First-principles data

Within r2SCAN+rVV10 shifted to the HSE06 gap, AgIn<sub>2</sub>AsS<sub>2</sub> (I-4m2) is found to have a zero-frequency electronic refractive index of 2.85, a high-frequency relative permittivity of 8.10, an index of refraction at 589 nm of 2.87, a long-wavelength refractive-index anisotropy of 0.030, a Δn at 589 nm of 0.090 and a photon energy hν at the 1 per micron onset of direct absorption of 0.82 eV.

HfTi<sub>5</sub>C<sub>6</sub> (C2/m) was studied in r²SCAN, where its optical dielectric constant (real part, 633 nm) equals 6.1 and its imaginary permittivity ε″ at 633 nm equals 17.

Within r2SCAN+rVV10 shifted to the HSE06 gap, Cs<sub>2</sub>Ni<sub>2</sub>PtSe<sub>4</sub> (Fmmm) is found to have a calculated absorption threshold measured from the band-gap energy of 0.15 eV, a photon energy hν at the 10 per micron onset of direct absorption of 2.18 eV, an absorption coefficient at 589 nm from direct transitions of 1.8 per μm and a η<sub>max</sub> of an ideal 0.5 μm thick solar cell (direct transitions only) of 19.0 %.

MgSb (Pbca) was studied in r2SCAN+rVV10 shifted to the HSE06 gap, where its zero-frequency electronic refractive index equals 3.78, its high-frequency relative permittivity equals 14.3, its index of refraction at 589 nm equals 4.61, its long-wavelength refractive-index anisotropy equals 0.288, its Δn at 589 nm equals 0.686 and its photon energy hν at the 1 per micron onset of direct absorption equals 1.16 eV.

Within PET-MAD-S 1.6 (machine-learned potential), Sr<sub>2</sub>Zn<sub>3</sub>Ga<sub>4</sub>Si (P-4m2) is found to have an average volume per atom of 19.9 A^3/atom.

Within r2SCAN with HSE06 band edges, sulfur on the selenium site (S_{Se}) in Cu₂CdGeSeS₃ (Cm) (in the growth limit that most favours this defect) is found to have an E<sub>form</sub> at the VBM (q = 0) of -0.08 eV.

Rb<sub>3</sub>TlS<sub>3</sub> (C2/m) was studied in HSE06, where its calculated band gap equals 2.86 eV.

Within r²SCAN, RhPdCuAl (F-43m) ((111)-plane biaxial strain: +1%) is found to have a lowest zone-center optical phonon frequency (negative if imaginary) of 171.5 cm-1.

RhOF (Pmmn) was studied in r2SCAN+rVV10, where its effective mass of electrons in the layer plane equals 0.30 m₀, its electron DOS effective mass equals 1.7 m₀, its effective density of states for electrons at T = 300 K equals 5.6e+19 per cm³, its gap to the next-higher conduction band equals 0.44 eV, its m<sub>h</sub>* equals 0.43 m₀ and its in-plane hole effective mass equals 0.30 m₀.

ScTlS2 (R-3m) was studied in WC, where its directional harmonic mean hole mass ⟨1/m<sub>h</sub>*⟩⁻¹ equals 0.316 m₀.

Rh<sub>3</sub>BiTe (Pmc2<sub>1</sub>) was studied in r²SCAN, where its L* value equals 80, its CIELAB a* equals 0.00, its CIE b* equals 4 and its metric chroma C*<sub>ab</sub> equals 4.

Within r2SCAN+rVV10, glassy (ZnO)<sub>0.46</sub>(SnO<sub>2</sub>)<sub>0.35</sub>(MgO)<sub>0.19</sub> (remark: a learned potential made the glass) is found to have a density of 5.635 g/cm^3, a Young modulus of 105.491 GPa, an average cation CN of 4.914, an average distance between bonded atoms of 2.027 Å and a ΔE<sub>form</sub> of -1.866 eV atom⁻¹.